{"compound": "RuSmAsO", "space_group": "#129", "method": "DFT (r2SCAN)", "CV at 50 K [J/(mol K)]": 22.0, "CV at 100 K [J/(mol K)]": 49.6, "CV at 200 K [J/(mol K)]": 78.0, "CV at 298 K [J/(mol K)]": 88.4, "CV at 600 K [J/(mol K)]": 96.4, "CV at 1000 K [J/(mol K)]": 98.4}
{"compound": "In₂CuAgS₄", "space_group": "#121", "method": "DFT (r2SCAN)", "CV at 50 K [J/(mol K)]": 68.0, "CV at 100 K [J/(mol K)]": 118.4, "CV at 200 K [J/(mol K)]": 168.0, "CV at 298 K [J/(mol K)]": 184.0, "CV at 600 K [J/(mol K)]": 195.2, "CV at 1000 K [J/(mol K)]": 198.4}
{"compound": "AgYP₂Se₆", "space_group": "#163", "method": "r2SCAN+rVV10", "CV at 50 K [J/(mol K)]": 100, "CV at 100 K [J/(mol K)]": 162, "CV at 200 K [J/(mol K)]": 211, "CV at 298 K [J/(mol K)]": 229, "CV at 600 K [J/(mol K)]": 244, "CV at 1000 K [J/(mol K)]": 247}
{"compound": "C14 Laves phase Au₂K", "method": "DFT (r2SCAN)", "CV at 50 K [J/(mol K)]": 43.2, "CV at 100 K [J/(mol K)]": 63.3, "CV at 200 K [J/(mol K)]": 71.7, "CV at 298 K [J/(mol K)]": 73.2, "CV at 600 K [J/(mol K)]": 74.4, "CV at 1000 K [J/(mol K)]": 74.7}
{"compound": "SmNa₃Br₆", "space_group": "#148", "method": "r2SCAN+rVV10", "CV at 50 K [J/(mol K)]": 127, "CV at 100 K [J/(mol K)]": 200, "CV at 200 K [J/(mol K)]": 235, "CV at 298 K [J/(mol K)]": 243, "CV at 600 K [J/(mol K)]": 248, "CV at 1000 K [J/(mol K)]": 249}
{"compound": "TaB", "space_group": "#63", "method": "DFT (r2SCAN)", "CV at 50 K [J/(mol K)]": 4.8, "CV at 100 K [J/(mol K)]": 15.8, "CV at 200 K [J/(mol K)]": 28.8, "CV at 298 K [J/(mol K)]": 37.0, "CV at 600 K [J/(mol K)]": 45.8, "CV at 1000 K [J/(mol K)]": 48.4, "measured": "heat capacity 47.34 J/(mol K) (CrB type)"}
{"compound": "AlCuSe₂", "space_group": "#160", "method": "DFT (r2SCAN)", "CV at 50 K [J/(mol K)]": 32.8, "CV at 100 K [J/(mol K)]": 61.2, "CV at 200 K [J/(mol K)]": 84.8, "CV at 298 K [J/(mol K)]": 92.4, "CV at 600 K [J/(mol K)]": 97.6, "CV at 1000 K [J/(mol K)]": 99.2}
{"compound": "La3Cu4P4O2", "space_group": "I4/mmm", "method": "DFT (r2SCAN)", "CV at 50 K [J/(mol K)]": 90, "CV at 100 K [J/(mol K)]": 182, "CV at 200 K [J/(mol K)]": 265, "CV at 298 K [J/(mol K)]": 294, "CV at 600 K [J/(mol K)]": 316, "CV at 1000 K [J/(mol K)]": 321}
{"compound": "AgMgCr4Se8", "space_group": "F-43m", "method": "DFT (r2SCAN)", "CV at 50 K [J/(mol K)]": 98, "CV at 100 K [J/(mol K)]": 217, "CV at 200 K [J/(mol K)]": 304, "CV at 298 K [J/(mol K)]": 328, "CV at 600 K [J/(mol K)]": 343, "CV at 1000 K [J/(mol K)]": 347}
{"compound": "Sr₅Br₈Cl₂", "space_group": "#85", "method": "r2SCAN+rVV10", "CV at 50 K [J/(mol K)]": 188, "CV at 100 K [J/(mol K)]": 302, "CV at 200 K [J/(mol K)]": 354, "CV at 298 K [J/(mol K)]": 364, "CV at 600 K [J/(mol K)]": 372, "CV at 1000 K [J/(mol K)]": 374}
{"compound": "AgCrSnSe2S2", "space_group": "Imm2", "method": "DFT (r2SCAN)", "CV at 50 K [J/(mol K)]": 49.7, "CV at 100 K [J/(mol K)]": 105.0, "CV at 200 K [J/(mol K)]": 149.8, "CV at 298 K [J/(mol K)]": 162.4, "CV at 600 K [J/(mol K)]": 171.5, "CV at 1000 K [J/(mol K)]": 173.6}
{"compound": "Ba2ZnBiAs", "space_group": "P21/m", "method": "r2SCAN+rVV10", "CV at 50 K [J/(mol K)]": 71.5, "CV at 100 K [J/(mol K)]": 104.0, "CV at 200 K [J/(mol K)]": 118.5, "CV at 298 K [J/(mol K)]": 122.0, "CV at 600 K [J/(mol K)]": 124.0, "CV at 1000 K [J/(mol K)]": 124.5}
{"compound": "Ga₂Mg₂Te₅", "space_group": "#164", "method": "r2SCAN+rVV10", "CV at 50 K [J/(mol K)]": 96.3, "CV at 100 K [J/(mol K)]": 162.9, "CV at 200 K [J/(mol K)]": 204.3, "CV at 298 K [J/(mol K)]": 215.1, "CV at 600 K [J/(mol K)]": 222.3, "CV at 1000 K [J/(mol K)]": 223.2}
{"compound": "V₃TiO₉", "space_group": "#9", "method": "r2SCAN+U", "CV at 50 K [J/(mol K)]": 43, "CV at 100 K [J/(mol K)]": 105, "CV at 200 K [J/(mol K)]": 191, "CV at 298 K [J/(mol K)]": 238, "CV at 600 K [J/(mol K)]": 294, "CV at 1000 K [J/(mol K)]": 312}
{"compound": "Hg₂Ge₂AsP₃", "space_group": "#5", "method": "DFT (r2SCAN)", "CV at 50 K [J/(mol K)]": 64.8, "CV at 100 K [J/(mol K)]": 112.8, "CV at 200 K [J/(mol K)]": 164.0, "CV at 298 K [J/(mol K)]": 181.6, "CV at 600 K [J/(mol K)]": 194.4, "CV at 1000 K [J/(mol K)]": 197.6}
{"compound": "CsAsF4", "space_group": "P21", "method": "DFT (r2SCAN)", "CV at 50 K [J/(mol K)]": 57.6, "CV at 100 K [J/(mol K)]": 85.2, "CV at 200 K [J/(mol K)]": 116.4, "CV at 298 K [J/(mol K)]": 130.8, "CV at 600 K [J/(mol K)]": 144.0, "CV at 1000 K [J/(mol K)]": 147.6}
{"compound": "ZrAg₂Fr₂Se₄", "space_group": "#21", "method": "r2SCAN+rVV10", "CV at 50 K [J/(mol K)]": 123.3, "CV at 100 K [J/(mol K)]": 178.2, "CV at 200 K [J/(mol K)]": 209.7, "CV at 298 K [J/(mol K)]": 216.9, "CV at 600 K [J/(mol K)]": 222.3, "CV at 1000 K [J/(mol K)]": 224.1}
{"compound": "InI₃O₉", "space_group": "#173", "method": "DFT (r2SCAN)", "CV at 50 K [J/(mol K)]": 69, "CV at 100 K [J/(mol K)]": 134, "CV at 200 K [J/(mol K)]": 208, "CV at 298 K [J/(mol K)]": 250, "CV at 600 K [J/(mol K)]": 299, "CV at 1000 K [J/(mol K)]": 315}
{"compound": "C₅H₇CdCl₂N₃O₃", "space_group": "#2", "method": "r2SCAN+rVV10", "CV at 50 K [J/(mol K)]": 65, "CV at 100 K [J/(mol K)]": 126, "CV at 200 K [J/(mol K)]": 197, "CV at 298 K [J/(mol K)]": 252, "CV at 600 K [J/(mol K)]": 359, "CV at 1000 K [J/(mol K)]": 428}
{"compound": "WNiMg₂O₆", "space_group": "#146", "method": "r2SCAN+U", "CV at 50 K [J/(mol K)]": 18, "CV at 100 K [J/(mol K)]": 63, "CV at 200 K [J/(mol K)]": 142, "CV at 298 K [J/(mol K)]": 185, "CV at 600 K [J/(mol K)]": 229, "CV at 1000 K [J/(mol K)]": 242}
{"compound": "TaBaO₃", "space_group": "#221", "method": "DFT (r2SCAN)", "CV at 50 K [J/(mol K)]": 20.0, "CV at 100 K [J/(mol K)]": 47.5, "CV at 200 K [J/(mol K)]": 83.5, "CV at 298 K [J/(mol K)]": 101.5, "CV at 600 K [J/(mol K)]": 118.0, "CV at 1000 K [J/(mol K)]": 122.0}
{"compound": "Lu₂SrO₄", "space_group": "#227", "method": "DFT (r2SCAN)", "CV at 50 K [J/(mol K)]": 30.1, "CV at 100 K [J/(mol K)]": 68.6, "CV at 200 K [J/(mol K)]": 121.1, "CV at 298 K [J/(mol K)]": 144.9, "CV at 600 K [J/(mol K)]": 165.9, "CV at 1000 K [J/(mol K)]": 171.5}
{"compound": "GaSm₃O₆", "space_group": "#36", "method": "DFT (r2SCAN)", "CV at 50 K [J/(mol K)]": 35, "CV at 100 K [J/(mol K)]": 90, "CV at 200 K [J/(mol K)]": 164, "CV at 298 K [J/(mol K)]": 200, "CV at 600 K [J/(mol K)]": 235, "CV at 1000 K [J/(mol K)]": 244}
{"compound": "Sc₃SbTe₂", "space_group": "#71", "method": "r2SCAN+rVV10", "CV at 50 K [J/(mol K)]": 55.8, "CV at 100 K [J/(mol K)]": 106.8, "CV at 200 K [J/(mol K)]": 136.2, "CV at 298 K [J/(mol K)]": 143.4, "CV at 600 K [J/(mol K)]": 148.2, "CV at 1000 K [J/(mol K)]": 148.8}
{"compound": "IrMnS₃", "space_group": "#148", "method": "DFT (r2SCAN)", "CV at 50 K [J/(mol K)]": 22.0, "CV at 100 K [J/(mol K)]": 58.0, "CV at 200 K [J/(mol K)]": 97.5, "CV at 298 K [J/(mol K)]": 111.0, "CV at 600 K [J/(mol K)]": 121.0, "CV at 1000 K [J/(mol K)]": 123.5}
{"compound": "Mo₉Se₁₁", "space_group": "#176", "method": "DFT (r2SCAN)", "CV at 50 K [J/(mol K)]": 140, "CV at 100 K [J/(mol K)]": 310, "CV at 200 K [J/(mol K)]": 434, "CV at 298 K [J/(mol K)]": 468, "CV at 600 K [J/(mol K)]": 490, "CV at 1000 K [J/(mol K)]": 496}
{"compound": "ZnCa₂P₂", "space_group": "#36", "method": "DFT (r2SCAN)", "CV at 50 K [J/(mol K)]": 25.5, "CV at 100 K [J/(mol K)]": 68.0, "CV at 200 K [J/(mol K)]": 104.0, "CV at 298 K [J/(mol K)]": 114.5, "CV at 600 K [J/(mol K)]": 122.0, "CV at 1000 K [J/(mol K)]": 124.0}
{"compound": "Pt₂TbSi₂", "space_group": "#139", "method": "DFT (r2SCAN)", "CV at 50 K [J/(mol K)]": 48.5, "CV at 100 K [J/(mol K)]": 77.5, "CV at 200 K [J/(mol K)]": 105.0, "CV at 298 K [J/(mol K)]": 114.5, "CV at 600 K [J/(mol K)]": 122.0, "CV at 1000 K [J/(mol K)]": 123.5}
{"compound": "LaCu3Fe4O12", "space_group": "Im-3", "method": "r2SCAN+U", "CV at 50 K [J/(mol K)]": 36, "CV at 100 K [J/(mol K)]": 134, "CV at 200 K [J/(mol K)]": 298, "CV at 298 K [J/(mol K)]": 382, "CV at 600 K [J/(mol K)]": 464, "CV at 1000 K [J/(mol K)]": 486}
{"compound": "Ba2ZnSe3", "space_group": "Pnma", "method": "r2SCAN+rVV10", "CV at 50 K [J/(mol K)]": 70.2, "CV at 100 K [J/(mol K)]": 118.2, "CV at 200 K [J/(mol K)]": 140.4, "CV at 298 K [J/(mol K)]": 145.2, "CV at 600 K [J/(mol K)]": 148.8, "CV at 1000 K [J/(mol K)]": 149.4}
{"compound": "In₄MnAgS₈", "space_group": "#160", "method": "DFT (r2SCAN)", "CV at 50 K [J/(mol K)]": 98, "CV at 100 K [J/(mol K)]": 203, "CV at 200 K [J/(mol K)]": 295, "CV at 298 K [J/(mol K)]": 322, "CV at 600 K [J/(mol K)]": 342, "CV at 1000 K [J/(mol K)]": 347}
{"compound": "spinel MgY₂Te₄", "method": "r2SCAN+rVV10", "CV at 50 K [J/(mol K)]": 79.1, "CV at 100 K [J/(mol K)]": 132.3, "CV at 200 K [J/(mol K)]": 161.7, "CV at 298 K [J/(mol K)]": 168.7, "CV at 600 K [J/(mol K)]": 172.9, "CV at 1000 K [J/(mol K)]": 174.3}